Simulation summary

With DFT-r2SCAN, we obtain for orthorhombic TiCoB4 [Pbam, orthorhombic] a magnetic moment of 0.0 μB per atom.